{"formula": "CoNiSiZn", "sg": "F-43m, cubic", "xc": "HSE12s", "remark": "doubtful", "atomic volume [Å3/atom]": 11.7}
{"formula": "La4SbTe7", "sg": "P-4m2, tetragonal", "case": "neutral Te monovacancy (site 5 of 5), 24-atom supercell, elemental reference states", "xc": "DFT-PBEsol", "E_form [eV]": 3.37}
{"formula": "melt-quenched amorphous HfYSiOx (Hf:Y:Si = 60:34:6)", "xc": "r²SCAN+rVV10", "remark": "a learned potential made the glass", "dielectric constant (electronic part)": 4.16, "static permittivity εs": 20.9}
{"formula": "Cs2TaTe3O12", "sg": "R-3m", "xc": "DFT-r2SCAN", "E_form [eV per atom]": -1.71}
{"formula": "Ag2LaMg3", "sg": "P6/mmm, hexagonal", "xc": "DFT-r2SCAN", "atomic volume [Å3/atom]": 23.1}
{"formula": "Y2GeTe4", "sg": "C2/m", "xc": "r²SCAN+rVV10", "yttrium electric field gradient (Vzz) [×10²¹ V/m²]": 0.46, "EFG asymmetry (Y)": 0.45, "germanium electric field gradient (Vzz) [×10²¹ V/m²]": -1.26, "EFG asymmetry (Ge)": 0.45, "modulus of the germanium nuclear quadrupole coupling e²Qq/h [MHz]": 5.96, "highest nuclear quadrupole resonance frequency of germanium [MHz]": 0.976}
{"formula": "Tm3O4F", "sg": "R-3m", "xc": "DFT-HSE06", "remark": "4f levels left out", "calculated smallest direct band-gap energy Eg,dir [eV]": 6.22}
{"formula": "Bi2IrO6", "sg": "Pc, monoclinic", "xc": "DFT-r2SCAN", "mean phonon frequency ⟨ω⟩ for Bi atoms [1/cm]": 101, "mean phonon frequency ⟨ω⟩ for Ir atoms [1/cm]": 186, "mean phonon frequency ⟨ω⟩ for O atoms [1/cm]": 392}
{"formula": "Rb2Sr2TiNb2O10", "sg": "Ccc2", "xc": "DFT-r2SCAN", "density [g/cm³]": 5.09, "energy relative to the most stable decomposition products [meV/atom]": 1, "cohesion energy [eV per atom]": 6.04}
{"formula": "CsNa2Bi", "sg": "Fm-3m", "xc": "DFT-HSE06", "CBM effective mass [m_e]": 0.05}
{"formula": "MnPt2Zr", "sg": "I4/mmm, tetragonal", "xc": "r²SCAN + spin-orbit coupling", "magnetocrystalline anisotropy constant [MJ/m³]": -3.58, "magnetic anisotropy ΔE [meV per magnetic atom]": -1.5}
{"formula": "MoRb2S4", "sg": "Pnma, orthorhombic", "xc": "DFT-r2SCAN", "bulk elastic modulus [GPa]": 16}
{"formula": "CuN2SnTi4", "sg": "P-6m2, hexagonal", "xc": "DFT-r2SCAN", "E_form [eV per atom]": -1.07}
{"formula": "CaMg2S3", "sg": "C2/m, monoclinic", "xc": "DFT-r2SCAN", "static relative permittivity": 13.7}
{"formula": "Ba2BiMgS5", "sg": "Cmc21, orthorhombic", "xc": "r²SCAN+rVV10", "stiffness coefficient c11 [GPa]": 86.7, "stiffness coefficient c12 [GPa]": 31.2, "stiffness coefficient c13 [GPa]": 39.7, "stiffness coefficient c22 [GPa]": 61.6, "stiffness coefficient c23 [GPa]": 34.1, "stiffness coefficient c33 [GPa]": 51.5}
{"formula": "Hf3N6Sc2Ta", "sg": "C2/m, monoclinic", "xc": "DFT-r2SCAN", "Hf–N nearest-neighbor distance [Å]": 2.22, "Sc–N nearest-neighbor distance [Å]": 2.24, "Ta–N nearest-neighbor distance [Å]": 2.24}
{"formula": "Sr2SnGeN", "sg": "P21/m", "xc": "r²SCAN+rVV10", "reflectance (λ = 450 nm) [%]": 38, "reflectance (λ = 550 nm) [%]": 36, "reflectance (λ = 633 nm) [%]": 38, "reflectance (λ = 650 nm) [%]": 38}
{"formula": "wurtzite BeTe", "case": "F substitutional on Te, at the defect's most favorable μ limit", "xc": "r²SCAN with HSE06 band edges", "defect formation energy at mid-gap [eV]": 3.11}
{"formula": "FePd5Ga2", "sg": "Pbam", "xc": "DFT-r2SCAN", "E_form [eV per atom]": -0.46}
{"formula": "AlN", "sg": "P63mc", "case": "As migration by the interstitial mechanism, wurtzite, charge -1", "xc": "DFT-r2SCAN", "migration barrier in all three dimensions [eV]": 1.64}
{"formula": "Ba2InLuSe5", "sg": "Cmc21, orthorhombic", "xc": "r²SCAN+rVV10", "In–Se nearest-neighbor distance [Å]": 2.52, "Lu–Se nearest-neighbor distance [Å]": 2.70, "Ba–Se nearest-neighbor distance [Å]": 3.25}
{"formula": "C2H8NCl", "sg": "P21/m, monoclinic", "xc": "r²SCAN+rVV10", "E_hull [meV/atom]": 51, "cohesion energy [eV per atom]": 3.76, "density [g/cm³]": 1.32}
{"formula": "Pnnm CaCl2(010) on I41/a SrAu2O4(100)", "xc": "r²SCAN+rVV10 with HSE06 band edges", "hole barrier from CaCl2 into SrAu2O4 [eV]": -0.763, "electron barrier from SrAu2O4 into CaCl2 [eV]": 3.15}
{"formula": "cubic Nb3Sn", "xc": "DFT-r2SCAN", "Im ε_inter at ħω = 3 eV": 21, "Im ε_inter at ħω = 5 eV": 8.9}
{"formula": "ordered Hf0.75Ti0.25Ir", "sg": "Imm2, orthorhombic", "xc": "DFT-HSE06", "calculated bandgap energy [eV]": 0.00}
{"formula": "In2Nb5Ti4", "sg": "C2/m, monoclinic", "xc": "DFT-r2SCAN", "Im ε_inter at ħω = 3 eV": 18, "Im ε_inter at ħω = 5 eV": 11}
{"formula": "InSe4Ta2", "sg": "P-6m2, hexagonal", "xc": "DFT-r2SCAN", "atomic volume [Å3/atom]": 23.7}
{"formula": "Mn3PtS8", "sg": "R-3m, rhombohedral", "case": "T/K = 300", "xc": "r²SCAN+rVV10", "frequency ω at which the normalized cumulative κL of 100 nm grains reaches 50% [1/cm]": 77, "frequency ω at which the normalized cumulative κL of 100 nm grains reaches 90% [1/cm]": 164}
{"formula": "K2MoO2(PO4)", "sg": "Fmm2", "xc": "r²SCAN+U", "effective electron mass in the a direction [m_e]": 4.9, "electron effective mass along b [m_e]": 8.7, "me*[001] [m_e]": 21}
{"formula": "BaMo on amorphous ZrO2", "xc": "r²SCAN with HSE06 band edges", "remark": "a learned potential made the glass; doubtful", "EF − Ev at the interface [eV]": 4.35}
{"formula": "LaO4Sb", "sg": "C2/c, monoclinic", "case": "fixed LaBiO4 cell", "xc": "DFT-PBEsol", "lowest optical-branch frequency at the BZ center (negative for an imaginary mode) [1/cm]": 85.27, "direction-averaged optical dielectric constant": 4.601, "mean long-wavelength refractive index": 2.145}
{"formula": "Fe9Ge2Zn", "sg": "P4/mmm, tetragonal", "xc": "DFT-r2SCAN", "calculated bandgap energy [eV]": 0.00}